First-principles data

Crystal & Space group & experimental value & Functional & Result \\
\hline
RuOsB2 & P-3m1 & - & r²SCAN & crystal density 12.74 g cm⁻³; decomposition energy (negative if stable) 62 meV per atom; cohesive energy per atom 6.92 eV atom⁻¹; density of states at the Fermi level 0.51 per eV per atom \\
triclinic Rb7NaZn2O6 & P-1, No. 2 & - & r²SCAN+rVV10 & crystal density 4.30 g cm⁻³; decomposition energy (negative if stable) -2 meV per atom; cohesive energy per atom 3.11 eV atom⁻¹ \\
monoclinic Si(OH)2F2 & P2_1/c, No. 14 & - & r²SCAN+rVV10 & crystal density 3.13 g cm⁻³; cohesive energy per atom 4.77 eV atom⁻¹ \\
orthorhombic Ta3Ni3IrB2 & Amm2, No. 38 & - & GGA-PBE & crystal density 13.96 g cm⁻³; decomposition energy (negative if stable) 46 meV per atom; cohesive energy per atom 7.06 eV atom⁻¹; density of states at the Fermi level 0.42 per eV per atom \\
orthorhombic RbFeCl3 & Cmmm, No. 65 & - & r²SCAN+U+rVV10 & crystal density 3.40 g cm⁻³; decomposition energy (negative if stable) 13 meV per atom \\
cubic Zr2TiZn & Fm-3m, No. 225 & - & GGA-PBE & crystal density 6.30 g cm⁻³; decomposition energy (negative if stable) 113 meV per atom; cohesive energy per atom 4.73 eV atom⁻¹; density of states at the Fermi level 1.00 per eV per atom \\
CuPdCr4S8 & F-43m & - & r²SCAN & crystal density 4.33 g cm⁻³; decomposition energy (negative if stable) 40 meV per atom; cohesive energy per atom 4.10 eV atom⁻¹; density of states at the Fermi level 0.35 per eV per atom \\
cubic Ni2O3 & Ia-3, No. 206 & Ni2O3 (phase not stated): density = 4.83 g/cm³ & r²SCAN+U & crystal density 5.81 g cm⁻³; density of states at the Fermi level 0.275 per eV per atom \\
trigonal SnSb & P-3m1, No. 164 & SnSb (phase not stated): density = 6.94 g/cm³ & r²SCAN+rVV10 & crystal density 6.92 g cm⁻³; decomposition energy (negative if stable) 15 meV per atom; cohesive energy per atom 3.13 eV atom⁻¹; density of states at the Fermi level 0.38 per eV per atom \\
LaI3 & Pmmn & LaI3 (Cmcm): density = 5.63 g/cm³, cohesive energy = 3.67 eV per atom (heats of formation) & r²SCAN & crystal density 4.64 g cm⁻³; cohesive energy per atom 3.69 eV atom⁻¹ \\
orthorhombic Pd2ClF3 & Pmn2_1, No. 31 & - & r²SCAN & crystal density 5.46 g cm⁻³; cohesive energy per atom 3.21 eV atom⁻¹ \\
monoclinic KTa(PO4)2 & C2/m, No. 12 & - & r²SCAN & crystal density 3.78 g cm⁻³; decomposition energy (negative if stable) -6 meV per atom; cohesive energy per atom 5.86 eV atom⁻¹ \\
MgPdPt & Imm2 & - & r²SCAN & crystal density 11.62 g cm⁻³; cohesive energy per atom 4.38 eV atom⁻¹; density of states at the Fermi level 0.459 per eV per atom \\
monoclinic EuO(OH) & P2_1/m, No. 11 & - & r²SCAN & crystal density 6.49 g cm⁻³; decomposition energy (negative if stable) -27 meV per atom; cohesive energy per atom 4.95 eV atom⁻¹ \\
Hf2OS & P63/mmc & - & GGA-PBE & crystal density 11.65 g cm⁻³; decomposition energy (negative if stable) 411 meV per atom; cohesive energy per atom 6.40 eV atom⁻¹; density of states at the Fermi level 0.36 per eV per atom \\
monoclinic LiVSiO5 & P2_1/m, No. 11 & - & r²SCAN+U & crystal density 3.06 g cm⁻³ \\
ThMgSn & I4/mmm & - & r²SCAN & crystal density 7.63 g cm⁻³; decomposition energy (negative if stable) -77 meV per atom; cohesive energy per atom 4.17 eV atom⁻¹; density of states at the Fermi level 0.37 per eV per atom \\
orthorhombic BiOBr & Pnma, No. 62 & BiOBr (tetragonal, P4/nmm): density = 8.08 g/cm³ (298 K) & r²SCAN+rVV10 & crystal density 7.77 g cm⁻³; decomposition energy (negative if stable) 93 meV per atom; cohesive energy per atom 3.49 eV atom⁻¹ \\
rhombohedral Ra2FeTiO6 & R-3m, No. 166 & - & r²SCAN & crystal density 7.75 g cm⁻³; decomposition energy (negative if stable) -21 meV per atom; cohesive energy per atom 5.69 eV atom⁻¹ \\
1T-Sc2CCl2 & - & - & r²SCAN+rVV10 & crystal density 3.18 g cm⁻³; decomposition energy (negative if stable) -59 meV per atom; cohesive energy per atom 5.63 eV atom⁻¹ \\
cubic SmIr & Pm-3m, No. 221 & - & GGA-PBE & crystal density 13.24 g cm⁻³; decomposition energy (negative if stable) 80 meV per atom; density of states at the Fermi level 0.49 per eV per atom \\
NaCl-type DyS & - & - & r²SCAN+rVV10 & crystal density 7.82 g cm⁻³; density of states at the Fermi level 0.41 per eV per atom \\
triclinic Li3SrTaO5 & P-1, No. 2 & - & r²SCAN & crystal density 5.21 g cm⁻³; decomposition energy (negative if stable) 87 meV per atom; cohesive energy per atom 5.57 eV atom⁻¹ \\
orthorhombic SrPb(CN2)2 & Pmc2_1, No. 26 & - & r²SCAN & crystal density 4.59 g cm⁻³; decomposition energy (negative if stable) 40 meV per atom; cohesive energy per atom 5.33 eV atom⁻¹ \\
monoclinic BaBOF3 & Cc, No. 9 & - & GGA-PBE & crystal density 4.43 g cm⁻³; decomposition energy (negative if stable) -16 meV per atom; cohesive energy per atom 5.75 eV atom⁻¹ \\
ScGe & Cmcm & - & r²SCAN & crystal density 5.12 g cm⁻³; decomposition energy (negative if stable) -40 meV per atom; cohesive energy per atom 4.84 eV atom⁻¹; density of states at the Fermi level 0.47 per eV per atom \\
monoclinic BaB2O4 & C2, No. 5 & BaB2O4 (β, R3c): density = 3.849 g/cm³ & r²SCAN+rVV10 & crystal density 3.83 g cm⁻³; cohesive energy per atom 6.66 eV atom⁻¹ \\
rhombohedral CsRb2Ag3Bi2 & R-3m, No. 166 & - & GGA-PBE & crystal density 5.78 g cm⁻³; decomposition energy (negative if stable) -22 meV per atom; cohesive energy per atom 2.15 eV atom⁻¹ \\
Mn2ZnAs2 & P42/nmc & - & r²SCAN+rVV10 & crystal density 5.45 g cm⁻³; decomposition energy (negative if stable) 31 meV per atom; cohesive energy per atom 3.28 eV atom⁻¹ \\
monoclinic K2FeAlO4 & Pc, No. 7 & - & GGA-PBE & crystal density 2.93 g cm⁻³; decomposition energy (negative if stable) 67 meV per atom; cohesive energy per atom 4.79 eV atom⁻¹ \\
LaLuS3 & Pnma & - & r²SCAN & crystal density 5.59 g cm⁻³; decomposition energy (negative if stable) -7 meV per atom; cohesive energy per atom 5.87 eV atom⁻¹ \\
tetragonal RbHg2F6 & P4/mmm, No. 123 & - & r²SCAN & crystal density 5.84 g cm⁻³; decomposition energy (negative if stable) 28 meV per atom; cohesive energy per atom 2.56 eV atom⁻¹; density of states at the Fermi level 0.26 per eV per atom \\